According to r²SCAN, Sc2PtGa2 in P4/mbm, No. 127 has a conventional cell volume (Z = 2) of 177.8 Å³ and a volume per atom of 17.78 Å³.
According to r²SCAN, HfZr5 in P6/mmm, No. 191 has a conventional cell volume (Z = 1) of 137.4 Å³.
At the r²SCAN level, Co6SiGe2 in P-62m (remark: doubtful) shows a conventional cell volume (9 atoms) of 101.9 Å³ and a volume per atom of 11.32 Å³.
According to r2SCAN+SOC, Nb5Ru in Cmmm has a conventional cell volume (Z = 2) of 205.6 Å³.
At the r²SCAN level, Ti4Fe3Hg3 in P4/mmm, No. 123 shows a conventional cell volume (10 atoms) of 163.5 Å³.
At the r²SCAN level, rock salt rubidium bromide shows a conventional cell volume (8 atoms) of 332.3 Å³ and a volume per atom of 41.54 Å³.
At the PET-MAD-S 1.6 (machine-learned potential) level, GaInY2N4 in P4/mmm shows a conventional cell volume of 105.5 Å³ and a number of formula units Z of 1.
According to r2SCAN0, LuSi in Cmcm has a conventional cell volume of 159.7 Å³ and a number of formula units Z of 4.